Calculated properties

crystal & symmetry & theory & result \\
\hline
CsErMnCl6 & P312 & r²SCAN+U+rVV10 & hole mass (in the ab plane) 9.9 m_e; hole mass (along c) 18 m_e \\
Li3MnCl6 & P21/c & r²SCAN+U & hole mass (at 8° from the normal to the ab plane) 2.7 m_e; hole mass (along b) 38 m_e \\
KNiGa₂(PO₄)₃·2H₂O & C2/c, no. 15 & r²SCAN+U & hole mass (at 12° from a) 3.2 m_e; hole mass (along b) 7.5 m_e; hole mass (at 12° from the normal to the ab plane) 14 m_e \\
F8 I1 K2 Rb1 & I4̄m2, no. 119 & DFT-r2SCAN & hole mass (in the ab plane) 7.7 m_e \\